Simulation summary

Within r2SCAN, hexagonal Na3Sb [#194] is found to have a unit cell volume (8 atoms) of 232.2 Å³. Cs4BiTaCl12 (cesium bismuth tantalum chloride) [#166] was studied in PBE+D3(BJ), where its unit cell volume (hexagonal axes) equals 1768 Å³ and its number of atoms in the cell equals 54. Within MACE-MPA-0 (machine-learned potential), NaPb3 [P4/mmm] (remark: doubtful) is found to have a unit cell volume (Z = 1) of 119.3 Å³. PtV2O6 [C2/c] was studied in r2SCAN, where its unit cell volume (Z = 4) equals 496.4 Å³ and its volume per atom equals 13.79 Å³.